crystal & space group & case & method & remark & formation energy [eV/atom] & lab value \\
\hline
orthorhombic SbO(AsO$_4$) & P2$_1$2$_1$2$_1$, no. 19 & - & r2SCAN+D4 & - & -1.43 & - \\
Mo32Si16S & I-42m & no spin & r2SCAN meta-GGA & - & -0.25 & - \\
half-Heusler titanium cobalt antimonide & - & - & GGA-PBEsol & - & -0.71 & - \\
monoclinic Ba$_3$Au$_3$Al & C2/m, no. 12 & - & r2SCAN meta-GGA & - & -0.70 & - \\
GdTbCu2O2Te2 & P4mm & - & r2SCAN meta-GGA & - & -2.01 & - \\
trigonal Mg$_3$SSe$_2$ & P3m1, no. 156 & - & DFT-LDA & doubtful: it includes the strain energy of another functional's geometry & -1.35 & - \\
K2IrCl6 & Fm-3m & - & r2SCAN+rVV10 & - & -1.48 & formation enthalpy -1196 kJ/mol \\
tetragonal MgNbRu$_2$ & P4/mmm, no. 123 & - & r2SCAN meta-GGA & - & -0.31 & - \\